Computed values

With DFT (r2SCAN), we obtain for TiCuSiP [P4/nmm, no. 129] a shear modulus of 91.7 GPa, a Young's modulus of 227 GPa, a Poisson ratio of 0.24, a density of 5.20 g/cm³, a hydrostatic bulk modulus of 142 GPa and a universal anisotropy index of 0.19.

Calculations on Sc2Ir3Si [R-3m, no. 166] with DFT (r2SCAN) yield a shear modulus of 95.2 GPa, a Young's modulus of 248 GPa, a Poisson ratio of 0.30, a density of 12.1 g/cm³, a hydrostatic bulk modulus of 212 GPa and a universal anisotropy index of 0.76.

With DFT (r2SCAN), we obtain for AuAlS2 [R-3m, no. 166] a shear modulus of 32.8 GPa, a Young's modulus of 87.5 GPa, a Poisson ratio of 0.33, a density of 6.17 g/cm³, a hydrostatic bulk modulus of 78.2 GPa and a universal anisotropy index of 5.4.

With DFT (r2SCAN), we obtain for Zr2Cu5Zn5 [Pmmm] a shear modulus of 68.7 GPa, a Young's modulus of 176 GPa, a Poisson ratio of 0.28, a density of 7.98 g/cm³, a hydrostatic bulk modulus of 135 GPa and a universal anisotropy index of 0.08.

With DFT (r2SCAN), we obtain for WMo2O8 [P-3m1, no. 164] a shear modulus of 11 GPa and a Young's modulus of 31 GPa.

Calculations on Zr5TaGe4 [P4/m, no. 83] with DFT (r2SCAN) yield a shear modulus of 90.9 GPa, a Young's modulus of 225 GPa, a Poisson ratio of 0.24, a density of 8.14 g/cm³, a hydrostatic bulk modulus of 141 GPa and a universal anisotropy index of 0.18.

Calculations on Sr2ZnHfS5 [Cmc21] with DFT (r2SCAN) yield a shear modulus of 30.3 GPa, a Young's modulus of 76.1 GPa, a Poisson ratio of 0.26, a density of 4.69 g/cm³, a hydrostatic bulk modulus of 51.3 GPa and a universal anisotropy index of 0.61.

Calculations on Sc4RhCu2In [R-3m, no. 166] with DFT (r2SCAN) yield a shear modulus of 39.1 GPa, a Young's modulus of 104 GPa, a Poisson ratio of 0.32, a density of 5.96 g/cm³, a hydrostatic bulk modulus of 98.4 GPa and a universal anisotropy index of 0.47.

Calculations on AgIn4Sn4 [I-42m, no. 121] with DFT (r2SCAN) yield a shear modulus of 8.7 GPa, a Young's modulus of 24.7 GPa, a Poisson ratio of 0.42, a density of 7.04 g/cm³, a hydrostatic bulk modulus of 50.4 GPa and a universal anisotropy index of 1.7.

With DFT (r2SCAN), we obtain for Pt9ZnGa2 [P4/mmm, no. 123] a shear modulus of 81.1 GPa, a Young's modulus of 219 GPa, a Poisson ratio of 0.35, a density of 18.2 g/cm³, a hydrostatic bulk modulus of 239 GPa and a universal anisotropy index of 0.38.

Calculations on Ni3Sb5 [Cmc21, no. 36] with DFT (r2SCAN) yield a shear modulus of 49 GPa and a Young's modulus of 127 GPa.

Calculations on BaHfAs2 [R-3m, no. 166] with r²SCAN+rVV10 yield a shear modulus of 44 GPa and a Young's modulus of 110 GPa.